## calcium tungsten nitride Ca2WN3 in P-1, no. 2
r²SCAN results
isochoric heat capacity (50 K): 22.2 J/(mol K)
isochoric heat capacity (100 K): 58.2 J/(mol K)
isochoric heat capacity (200 K): 99.0 J/(mol K)
isochoric heat capacity (298 K): 118.2 J/(mol K)
isochoric heat capacity (600 K): 139.2 J/(mol K)
isochoric heat capacity (1000 K): 145.8 J/(mol K)

## nickel oxide Ni3O in P6_322, no. 182
PBEsol+DMFT results
electronic heat capacity coefficient γ: 39.832 mJ/(mol K²)

## intermetallic ThCu5Sn in Pnma, no. 62
r²SCAN results
energy above hull: 3 meV/atom
cohesive energy: 4.33 eV/atom
states at Fermi level: 0.29 per eV per atom
unenhanced Sommerfeld coefficient: 4.83 mJ/(mol K²)
density: 10.01 g/cm³
formation energy with spin-orbit coupling: -0.238 eV/atom

## FeRuSi2 in P4/mmm
r²SCAN results
mean linear thermal expansion coefficient at 300 K: 8.381 10⁻⁶/K
mean Grüneisen parameter at 300 K: 2.133
heat capacity at constant pressure at 300 K: 88.08 J/(mol K)
entropy at 298.15 K: 87.56 J/(mol K)

## Ga2SiO5 in Pnma, no. 62
PET-MAD, harmonic, at constant volume, on a structure that the potential relaxed and DFT didn't results
harmonic heat capacity at 298 K by a learned potential: 136.0 J/(mol K)

## strontium manganese fluoride SrMn2F6 in P-31m, no. 162
r2SCAN+U results
isochoric heat capacity (50 K): 47.7 J/(mol K)
isochoric heat capacity (100 K): 109.8 J/(mol K)
isochoric heat capacity (200 K): 175.5 J/(mol K)
isochoric heat capacity (298 K): 199.8 J/(mol K)
isochoric heat capacity (600 K): 217.8 J/(mol K)
isochoric heat capacity (1000 K): 222.3 J/(mol K)

## intermetallic LaRhCuZn in R3m, no. 160
r²SCAN results
energy above hull: 66 meV/atom
cohesive energy: 4.16 eV/atom
states at Fermi level: 0.46 per eV per atom
unenhanced Sommerfeld coefficient: 4.28 mJ/(mol K²)
density: 7.87 g/cm³

## intermetallic RhZnSn in F-43m, no. 216, (1 1 0) slab, 4.3 Å thick film
PBEsol+DMFT results
electronic heat capacity coefficient γ: 4.647 mJ/(mol K²)

## Ni2Se3 in R-3
PBEsol+DMFT results
electronic heat capacity coefficient γ: 7.645 mJ/(mol K²)

## glassy Al0.55Si0.26P0.19O1.82
r2SCAN+rVV10 results
remark: a learned potential made the glass
vibrational entropy at 300 K: 1.67 k_B per atom
zero-point energy: 99.1 meV/atom

## samarium rhodium germanide Sm3Rh4Ge13 in Pm-3n, no. 223
r²SCAN results
energy above hull: 84 meV/atom
states at Fermi level: 0.27 per eV per atom
unenhanced Sommerfeld coefficient: 12.8 mJ/(mol K²)
density: 8.18 g/cm³

## intermetallic Na8AuHg2 in C2/m, no. 12
r²SCAN results
energy above hull: 11 meV/atom
cohesive energy: 1.35 eV/atom
states at Fermi level: 0.36 per eV per atom
unenhanced Sommerfeld coefficient: 9.2 mJ/(mol K²)
density: 4.20 g/cm³
formation energy with spin-orbit coupling: -0.189 eV/atom

## intermetallic ZrNb2Fe9 in R-3m, no. 166
r²SCAN results
energy above hull: 31 meV/atom
cohesive energy: 5.08 eV/atom
states at Fermi level: 0.65 per eV per atom
unenhanced Sommerfeld coefficient: 18.4 mJ/(mol K²)
density: 7.92 g/cm³

## intermetallic Ag2Zn3Al in C2/m, no. 12
r²SCAN results
energy above hull: 89 meV/atom
cohesive energy: 2.25 eV/atom
states at Fermi level: 0.28 per eV per atom
unenhanced Sommerfeld coefficient: 3.96 mJ/(mol K²)
density: 7.55 g/cm³

## Ta4Co3 in P6/mmm
r²SCAN results
energy above hull: 100 meV/atom
cohesive energy: 6.67 eV/atom
states at Fermi level: 1.01 per eV per atom
unenhanced Sommerfeld coefficient: 16.59 mJ/(mol K²)
density: 14.64 g/cm³
formation energy with spin-orbit coupling: -0.100 eV/atom

## intermetallic TaRh2Zn in I4/mmm, no. 139
PBEsol+DMFT results
electronic heat capacity coefficient γ: 2.860 mJ/(mol K²)